Calculations on Zr3RuCu (Cmcm) with r2SCAN yield a states at the Fermi level per eV per atom of its element (Zr 4d) of 0.94, a states at the Fermi level per eV per atom of its element (Ru 4d) of 0.38 and a states at the Fermi level per eV per atom of its element (Cu 3d) of 0.19. Calculations on rhombohedral Mo₂Mn₃Si (R3̄m, No. 166) with r2SCAN yield a states at the Fermi level per eV per atom of its element (Mo 4d) of 0.66, a states at the Fermi level per eV per atom of its element (Mn 3d) of 0.60 and a states at the Fermi level per eV per atom of its element (Si 3p) of 0.12. With r2SCAN, we obtain for cubic ZnAl₇ (Fm3̄m, No. 225) a states at the Fermi level per eV per atom of its element (Zn 3d) of 0.016 and a states at the Fermi level per eV per atom of its element (Al 3p) of 0.20. With r2SCAN, we obtain for tetragonal ScPd₅Ga₂ (I4/mmm, No. 139) a states at the Fermi level per eV per atom of its element (Sc 3d) of 0.24, a states at the Fermi level per eV per atom of its element (Pd 4d) of 0.16, a states at the Fermi level per eV per atom of its element (Ga 4s) of 0.029 and a states at the Fermi level per eV per atom of its element (Ga 4p) of 0.24. Calculations on tetragonal TaCrIr₂ (I4/mmm, No. 139) with r2SCAN yield a states at the Fermi level per eV per atom of its element (Ta 5d) of 0.52, a states at the Fermi level per eV per atom of its element (Cr 3d) of 1.10 and a states at the Fermi level per eV per atom of its element (Ir 5d) of 0.41. With r2SCAN, we obtain for hexagonal LaMn₂Rh₃ (P6/mmm, No. 191) a states at the Fermi level per eV per atom of its element (La 5d) of 0.52, a states at the Fermi level per eV per atom of its element (La 4f) of 0.055, a states at the Fermi level per eV per atom of its element (Mn 3d) of 0.41 and a states at the Fermi level per eV per atom of its element (Rh 4d) of 0.53. Calculations on cubic CrRh₃S₄ (P4̄3m, No. 215) with r2SCAN yield a states at the Fermi level per eV per atom of its element (Cr 3d) of 0.88, a states at the Fermi level per eV per atom of its element (Rh 4d) of 0.70 and a states at the Fermi level per eV per atom of its element (S 3p) of 0.35. With r2SCAN, we obtain for monoclinic LaY₂Ni₂ (C2/c, No. 15) a states at the Fermi level per eV per atom of its element (La 5d) of 0.76, a states at the Fermi level per eV per atom of its element (La 4f) of 0.11, a states at the Fermi level per eV per atom of its element (Y 4d) of 0.84 and a states at the Fermi level per eV per atom of its element (Ni 3d) of 0.25. With r2SCAN, we obtain for rhombohedral Sr₃Pd₂ (R3̄, No. 148) a states at the Fermi level per eV per atom of its element (Sr 4d) of 0.39 and a states at the Fermi level per eV per atom of its element (Pd 4d) of 0.073. Calculations on monoclinic Cu₂RhBr₆ (C2/m, No. 12) with r2SCAN+U+rVV10 yield a states at the Fermi level per eV per atom of its element (Cu 3d) of 1.10, a states at the Fermi level per eV per atom of its element (Rh 4d) of 0.17 and a states at the Fermi level per eV per atom of its element (Br 4p) of 0.35. With r2SCAN, we obtain for monoclinic Nb₃NiSi₃ (C2/m, No. 12) a states at the Fermi level per eV per atom of its element (Nb 4d) of 0.86, a states at the Fermi level per eV per atom of its element (Ni 3d) of 0.33 and a states at the Fermi level per eV per atom of its element (Si 3p) of 0.10. Calculations on orthorhombic SrAuGa₃ (Cmcm, No. 63) with r2SCAN yield a states at the Fermi level per eV per atom of its element (Sr 4d) of 0.31, a states at the Fermi level per eV per atom of its element (Au 5d) of 0.090, a states at the Fermi level per eV per atom of its element (Ga 4s) of 0.064 and a states at the Fermi level per eV per atom of its element (Ga 4p) of 0.30.